According to r²SCAN with spin–orbit coupling, p-type carriers in HgAs2 [P-3m1, No. 164] (remark: The undoped crystal's own electrons and holes change the coefficient by 10 μV/K or more up to 10¹⁸ per cm³ at 300 K, up to 10¹⁹ at 600 K and up to 10²⁰ at 900 K, and the second set's often at heavier doping and lower temperature too. Those values, of which some even have their sign reversed, hang on the gap, and on giving electrons and holes the same relaxation time. r2SCAN usually makes a gap too narrow. HSE06 gives these bands a gap of 0.26 eV) has a highest power factor over relaxation time (300 K) of 9.9 ×10¹⁰ W/(m K² s), a highest power factor over relaxation time (600 K) of 23 ×10¹⁰ W/(m K² s) and a highest power factor over relaxation time (900 K) of 34 ×10¹⁰ W/(m K² s).

At the HSE06 with spin–orbit coupling level, n-type carriers in K2Cd2O3 [P21/c, No. 14] shows a highest power factor over relaxation time (300 K) of 2.2 ×10¹⁰ W/(m K² s), a highest power factor over relaxation time (600 K) of 6.1 ×10¹⁰ W/(m K² s) and a highest power factor over relaxation time (900 K) of 11 ×10¹⁰ W/(m K² s).

According to r²SCAN with spin–orbit coupling, electrons in RhAsSe [P213] (remark: The undoped crystal's own electrons and holes change the coefficient by 10 μV/K or more up to 10¹⁹ per cm³ at 900 K, and the second set's often at heavier doping and lower temperature too. Those values hang on the gap, and on giving electrons and holes the same relaxation time. r2SCAN usually makes a gap too narrow. HSE06 gives these bands a gap of 1.47 eV) has a highest power factor over relaxation time (300 K) of 31 ×10¹⁰ W/(m K² s), a highest power factor over relaxation time (600 K) of 80 ×10¹⁰ W/(m K² s) and a highest power factor over relaxation time (900 K) of 120 ×10¹⁰ W/(m K² s).

At the r²SCAN with spin–orbit coupling level, n-type carriers in cubic CaTiO3 shows a highest power factor over relaxation time (with a coefficient of at least 100 microvolt per K, 300 K) of 22 ×10¹⁰ W/(m K² s).

According to r²SCAN with spin–orbit coupling, p-type carriers in Ge3Se2S [C2/m, No. 12] (remark: The undoped crystal's own electrons and holes change the coefficient by 10 μV/K or more up to 10¹⁸ per cm³ at 300 K, up to 10¹⁹ at 600 K and up to 10¹⁹ at 900 K, and the second set's often at heavier doping and lower temperature too. Those values hang on the overlap, and on giving electrons and holes the same relaxation time. r2SCAN can close a real gap. HSE06 gives these bands a gap of 0.15 eV) has a highest power factor over relaxation time (with a coefficient of at least 100 microvolt per K, 300 K) of 2.8 ×10¹⁰ W/(m K² s) and a highest power factor over relaxation time (with a coefficient of at least 100 microvolt per K, 600 K) of 13 ×10¹⁰ W/(m K² s).

According to HSE06 with spin–orbit coupling, p-type carriers in MoN2 [P63/mmc, No. 194] has a highest power factor over relaxation time (with a coefficient of at least 100 microvolt per K, 300 K) of 6.8 ×10¹⁰ W/(m K² s).

At the HSE06 with spin–orbit coupling level, p-type carriers in YTiO3F [C2/m, No. 12] shows a highest power factor over relaxation time (300 K) of 22 ×10¹⁰ W/(m K² s), a highest power factor over relaxation time (600 K) of 26 ×10¹⁰ W/(m K² s) and a highest power factor over relaxation time (900 K) of 25 ×10¹⁰ W/(m K² s).

According to HSE, p-type carriers in DyTiO3Cl [C2/m, No. 12] has a highest power factor over relaxation time (300 K) of 21 ×10¹⁰ W/(m K² s), a highest power factor over relaxation time (600 K) of 29 ×10¹⁰ W/(m K² s) and a highest power factor over relaxation time (900 K) of 34 ×10¹⁰ W/(m K² s).

According to HSE06 with spin–orbit coupling, p-type carriers in ScAlCO [P63mc, No. 186] has a highest power factor over relaxation time (600 K) of 35 ×10¹⁰ W/(m K² s) and a highest power factor over relaxation time (900 K) of 58 ×10¹⁰ W/(m K² s).

According to HSE06 with spin–orbit coupling, electrons in MgZnSeS [P3m1] has a highest power factor over relaxation time (300 K) of 1.9 ×10¹⁰ W/(m K² s), a highest power factor over relaxation time (600 K) of 5.1 ×10¹⁰ W/(m K² s) and a highest power factor over relaxation time (900 K) of 9.1 ×10¹⁰ W/(m K² s).

At the HSE06 with spin–orbit coupling level, p-type carriers in Ca2HfS4 [Cmmm, No. 65] shows a highest power factor over relaxation time (with a coefficient of at least 100 microvolt per K, 300 K) of 10 ×10¹⁰ W/(m K² s).

At the HSE06 with spin–orbit coupling level, p-type carriers in Sr3P6O6N8 [P-3, No. 147] shows a highest power factor over relaxation time (300 K) of 9.4 ×10¹⁰ W/(m K² s), a highest power factor over relaxation time (600 K) of 17 ×10¹⁰ W/(m K² s) and a highest power factor over relaxation time (900 K) of 23 ×10¹⁰ W/(m K² s).

According to HSE06 with spin–orbit coupling, p-type carriers in ScTaCo2Sb2 [Pmn21, No. 31] has a highest power factor over relaxation time (with a coefficient of at least 100 microvolt per K, 300 K) of 6.2 ×10¹⁰ W/(m K² s).

At the r²SCAN with spin–orbit coupling level, p-type carriers in Ba2Sr2P2O [I4/mmm, No. 139] (remark: The undoped crystal's own electrons and holes change the coefficient by 10 μV/K or more up to 10¹⁸ per cm³ at 900 K, and the second set's often at heavier doping and lower temperature too. Those values hang on the gap, and on giving electrons and holes the same relaxation time. r2SCAN usually makes a gap too narrow. HSE06 gives these bands a gap of 1.19 eV) shows a highest power factor over relaxation time (600 K) of 23 ×10¹⁰ W/(m K² s) and a highest power factor over relaxation time (900 K) of 41 ×10¹⁰ W/(m K² s).

At the r²SCAN with spin–orbit coupling level, electrons in YRh3Si2 [P6/mmm] (remark: The undoped crystal's own electrons and holes change the coefficient by 10 μV/K or more up to 10²¹ per cm³ at 300 K, up to 10²¹ at 600 K and up to 10²¹ at 900 K, and the second set's often at heavier doping and lower temperature too. Those values hang on the overlap, and on giving electrons and holes the same relaxation time. HSE06 gives these bands no gap) shows a highest power factor over relaxation time (300 K) of 1.6 ×10¹⁰ W/(m K² s), a highest power factor over relaxation time (600 K) of 3.7 ×10¹⁰ W/(m K² s) and a highest power factor over relaxation time (900 K) of 4.8 ×10¹⁰ W/(m K² s).

According to r²SCAN with spin–orbit coupling, p-type carriers in Ba3B6O11F2 [P21, No. 4] (remark: The holes are so heavy that they may hop rather than move in bands, which the calculation assumes) has a highest power factor over relaxation time (300 K) of 2.6 ×10¹⁰ W/(m K² s), a highest power factor over relaxation time (600 K) of 1.9 ×10¹⁰ W/(m K² s) and a highest power factor over relaxation time (900 K) of 1.5 ×10¹⁰ W/(m K² s).

At the HSE06 with spin–orbit coupling level, n-type carriers in BaYSe2F [P4/mmm, No. 123] shows a highest power factor over relaxation time (300 K) of 3.6 ×10¹⁰ W/(m K² s), a highest power factor over relaxation time (600 K) of 12 ×10¹⁰ W/(m K² s) and a highest power factor over relaxation time (900 K) of 25 ×10¹⁰ W/(m K² s).

At the HSE06 with spin–orbit coupling level, p-type carriers in MgBeS2 [I-42d, No. 122] shows a highest power factor over relaxation time (with a coefficient of at least 100 microvolt per K, 300 K) of 18 ×10¹⁰ W/(m K² s).

According to HSE06 with spin–orbit coupling, p-type carriers in AgTaF6 [P42/mcm, No. 132] (remark: The holes are so heavy that they may hop rather than move in bands, which the calculation assumes) has a highest power factor over relaxation time (300 K) of 11 ×10¹⁰ W/(m K² s), a highest power factor over relaxation time (600 K) of 8.9 ×10¹⁰ W/(m K² s) and a highest power factor over relaxation time (900 K) of 7.1 ×10¹⁰ W/(m K² s).

At the r²SCAN with spin–orbit coupling level, p-type carriers in In2SnS [I-42d, No. 122] (remark: The undoped crystal's own electrons and holes change the coefficient by 10 μV/K or more up to 10¹⁹ per cm³ at 300 K, up to 10²⁰ at 600 K and up to 10²⁰ at 900 K, and the second set's often at heavier doping and lower temperature too. Those values, of which some even have their sign reversed, hang on the gap, and on giving electrons and holes the same relaxation time. r2SCAN can close a real gap. HSE06 gives these bands a gap of 0.25 eV) shows a highest power factor over relaxation time (with a coefficient of at least 100 microvolt per K, 300 K) of 11 ×10¹⁰ W/(m K² s).

At the HSE06 with spin–orbit coupling level, n-type carriers in Sr6Y2Ga4O15 [C2, No. 5] shows a highest power factor over relaxation time (300 K) of 2.6 ×10¹⁰ W/(m K² s), a highest power factor over relaxation time (600 K) of 7.2 ×10¹⁰ W/(m K² s) and a highest power factor over relaxation time (900 K) of 13 ×10¹⁰ W/(m K² s).

According to r²SCAN with spin–orbit coupling, n-type carriers in BaZnS2 [Pnma, No. 62] has a highest power factor over relaxation time (300 K) of 3.4 ×10¹⁰ W/(m K² s), a highest power factor over relaxation time (600 K) of 13 ×10¹⁰ W/(m K² s) and a highest power factor over relaxation time (900 K) of 25 ×10¹⁰ W/(m K² s).

At the HSE06 with spin–orbit coupling level, n-type carriers in Cs2H6TeO6Cl2 [P21/c, No. 14] shows a highest power factor over relaxation time (300 K) of 3.4 ×10¹⁰ W/(m K² s), a highest power factor over relaxation time (600 K) of 8.1 ×10¹⁰ W/(m K² s) and a highest power factor over relaxation time (900 K) of 11 ×10¹⁰ W/(m K² s).

According to r²SCAN with spin–orbit coupling, holes in Ba2Y2O5 [P4/mmm] has a highest power factor over relaxation time (with a coefficient of at least 100 microvolt per K, 300 K) of 6.9 ×10¹⁰ W/(m K² s).

According to r²SCAN with spin–orbit coupling, n-type carriers in BiCuOSe [P4/nmm, No. 129] (remark: The undoped crystal's own electrons and holes change the coefficient by 10 μV/K or more up to 10¹⁸ per cm³ at 300 K, up to 10¹⁹ at 600 K and up to 10²⁰ at 900 K, and the second set's often at heavier doping and lower temperature too. Those values hang on the gap, and on giving electrons and holes the same relaxation time. r2SCAN usually makes a gap too narrow. HSE06 gives these bands a gap of 0.72 eV) has a highest power factor over relaxation time (with a coefficient of at least 100 microvolt per K, 300 K) of 2.7 ×10¹⁰ W/(m K² s) and a highest power factor over relaxation time (with a coefficient of at least 100 microvolt per K, 600 K) of 13 ×10¹⁰ W/(m K² s).

At the r²SCAN with spin–orbit coupling level, n-type carriers in Ca5As4 [Cmce, No. 64] (remark: The undoped crystal's own electrons and holes change the coefficient by 10 μV/K or more up to 10¹⁹ per cm³ at 600 K and up to 10²⁰ at 900 K, and the second set's often at heavier doping and lower temperature too. Those values hang on the gap, and on giving electrons and holes the same relaxation time. r2SCAN usually makes a gap too narrow. HSE06 gives these bands a gap of 0.80 eV) shows a highest power factor over relaxation time (300 K) of 51 ×10¹⁰ W/(m K² s), a highest power factor over relaxation time (600 K) of 74 ×10¹⁰ W/(m K² s) and a highest power factor over relaxation time (900 K) of 83 ×10¹⁰ W/(m K² s).

According to HSE06 with spin–orbit coupling, p-type carriers in Sb2Se3 [C2/m, No. 12] has a highest power factor over relaxation time (600 K) of 36 ×10¹⁰ W/(m K² s) and a highest power factor over relaxation time (900 K) of 55 ×10¹⁰ W/(m K² s).

At the HSE06 with spin–orbit coupling level, p-type carriers in tetradymite-type Sb2Te2Se shows a highest power factor over relaxation time (300 K) of 20 ×10¹⁰ W/(m K² s), a highest power factor over relaxation time (600 K) of 46 ×10¹⁰ W/(m K² s) and a highest power factor over relaxation time (900 K) of 70 ×10¹⁰ W/(m K² s).

At the r²SCAN with spin–orbit coupling level, n-type carriers in ZnSc2Se4 [Fd-3m, No. 227] (remark: The undoped crystal's own electrons and holes change the coefficient by 10 μV/K or more up to 10¹⁸ per cm³ at 600 K and up to 10¹⁹ at 900 K, and the second set's often at heavier doping and lower temperature too. Those values hang on the gap, and on giving electrons and holes the same relaxation time. r2SCAN usually makes a gap too narrow. HSE06 gives these bands a gap of 0.85 eV) shows a highest power factor over relaxation time (300 K) of 1.9 ×10¹⁰ W/(m K² s), a highest power factor over relaxation time (600 K) of 5.2 ×10¹⁰ W/(m K² s) and a highest power factor over relaxation time (900 K) of 9.5 ×10¹⁰ W/(m K² s).

According to HSE06 with spin–orbit coupling, holes in CdAl4P4Se [R3m] has a highest power factor over relaxation time (600 K) of 15 ×10¹⁰ W/(m K² s) and a highest power factor over relaxation time (900 K) of 30 ×10¹⁰ W/(m K² s).

At the HSE06 with spin–orbit coupling level, holes in SrBi6O4(PO4)4 [P-1] (remark: The holes are so heavy that they may hop rather than move in bands, which the calculation assumes) shows a highest power factor over relaxation time (300 K) of 8.9 ×10¹⁰ W/(m K² s) and a highest power factor over relaxation time (600 K) of 11 ×10¹⁰ W/(m K² s).

At the r²SCAN with spin–orbit coupling level, p-type carriers in Zr3Pd4Bi4 [I-42m, No. 121] (remark: The undoped crystal's own electrons and holes change the coefficient by 10 μV/K or more up to 10¹⁹ per cm³ at 600 K and up to 10²⁰ at 900 K, and the second set's often at heavier doping and lower temperature too. Those values, of which some even have their sign reversed, hang on the gap, and on giving electrons and holes the same relaxation time. HSE06 gives these bands a gap of 0.54 eV) shows a highest power factor over relaxation time (300 K) of 12 ×10¹⁰ W/(m K² s), a highest power factor over relaxation time (600 K) of 29 ×10¹⁰ W/(m K² s) and a highest power factor over relaxation time (900 K) of 38 ×10¹⁰ W/(m K² s).